First-principles data

crystal; space group; case; theory; result
ZnBa2As2S6; P21, #4; (100) facet, against: CdTe; band alignment in G0W0 (on r2SCAN's bands); "surface G0W0 ionization potential 6.22 eV; E_vac − E_CBM (G_0W_0) 2.95 eV; G₀W₀ CBO vs. CdTe 1.54 eV; G0W0 valence band offset (hole barrier) from CdTe -0.06 eV; lower of the electron and hole barriers from CdTe (G0W0) -0.06 eV"
MgBiO3; R-3; -2% biaxial strain in the (10-10) plane; HSE06 hybrid DFT; volume per atom 13.0 Å³/atom